DFT results

Calculations on KN₃ (potassium azide) (R-3m) with HSEsol yield an electron band mass of 1.02 m₀. Calculations on Y₆Rh₅Cu intermetallic (Cmmm) with r2SCAN+SOC (remark: doubtful: it includes the strain energy of another functional's geometry) yield a formation energy of -0.78 eV/atom. With r2SCAN meta-GGA, we obtain for the (110) surface of half-Heusler VRuSb (F-43m) (ending in VRuSb over VRuSb) an E_surf of 1.81 J/m2. With RPA@r2SCAN, we obtain for delafossite CuScO₂ (R-3m) a formation energy of -2.64 eV/atom. With r2SCAN meta-GGA, we obtain for ScPd₅As (scandium palladium arsenide) (P4/mmm) a plasma frequency ω_p of 3.1 eV, a Fermi velocity v_F (rms) of 0.51 ×10⁶ m/s, a logarithmic moment ω_ln of the Eliashberg function of 14 meV, an Allen–Dynes root-mean-square phonon frequency ω_2 of 17 meV, a λ⟨ω²⟩ of 50 meV² and a λ-weighted median phonon energy of 15 meV. With r2SCAN meta-GGA, we obtain for RuPtSrKO₆ (P2₁/m) a formation energy of -1.52 eV/atom. With HSE06 + SOC, we obtain for holes in the valence band of SrZnSn intermetallic (P6₃/mmc) a maximum PF/τ at 300 K of 2.1 ×10¹⁰ W/(m K² s), a maximum PF/τ at 600 K of 7.4 ×10¹⁰ W/(m K² s) and a maximum PF/τ at 900 K of 14 ×10¹⁰ W/(m K² s). With HSE06 + SOC, we obtain for CB electrons in Sn₂P₂S₆ (tin thiohypodiphosphate) (R-3) a maximum PF/τ at 300 K of 20 ×10¹⁰ W/(m K² s), a maximum PF/τ at 600 K of 42 ×10¹⁰ W/(m K² s) and a maximum PF/τ at 900 K of 57 ×10¹⁰ W/(m K² s). Calculations on Ca₂Pd₅Au₄ intermetallic (Fmmm) with r2SCAN meta-GGA yield a calcium electric field gradient (V_zz) of 2.79 ×10²¹ V/m², a quadrupole asymmetry parameter for calcium of 0.29, a Ca NQCC (absolute value) of 2.75 MHz and a Ca NQR frequency ν_NQR (highest line) of 0.585 MHz. Calculations on Ia-3 Sc₂O₃(110) covered by P4/mmm TiAl(001) with r2SCAN+rVV10 with HSE06 band edges (remark: this method failed a lab check: a barrier's change between two metals on one substrate) yield an n-type barrier height of 1.16 eV and a p-type barrier height of 4.52 eV. Calculations on P6₃/mmc Zn(0001)/Fm-3m Li₂Te(111) with r2SCAN+rVV10 yield a minimum interfacial distance of 2.68 Å and an interfacial dipole energy of 1.18 eV. With HSE06 hybrid DFT, we obtain for a random alloy of Bi1.5As0.5S3 (Pnma) a calculated energy gap including spin-orbit interaction of 1.66 eV and a calculated smallest direct band-gap energy E_g,dir of 2.21 eV. Calculations on CrPd₆Al intermetallic (Cmmm) with r2SCAN meta-GGA yield a maximum local spin magnetic moment μ_spin within a sphere of 3.25 μB. With HSE06 hybrid DFT, we obtain for Sr2YNpO6 (P21/c) a calculated smallest direct band-gap energy E_g,dir of 3.13 eV. Calculations on Fe7SnN2 (P4/mmm) with r2SCAN meta-GGA yield a site-resolved magnetic moment (Sn) of -0.06 μB and a site-resolved magnetic moment (N) of 0.06 μB. Calculations on the (100) surface of BaLaGaO₄ (barium lanthanum gallium oxide) (Cmc2₁) with r2SCAN meta-GGA yield an E_surf of 0.93 J/m2.